With r2SCAN, we obtain for Ba2LuWO6 in P4/mmm, tetragonal a cell length a of 4.210 angstrom, a c of 8.276 angstrom, a calculated density of 8.258 g/cm³, an average nearest-neighbor distance ⟨dNN⟩ of 2.194 angstrom, a minimum distance from Ba to its nearest neighbors of 2.896 angstrom and a longest Ba–X distance (X = first-shell neighbor) of 3.008 angstrom. With PET-OMAD-S (machine-learned potential), we obtain for La3YSc2Se3S3 in Cm, monoclinic a lowest ω_opt(Γ) (< 0 if imaginary) of 83.52 cm-1.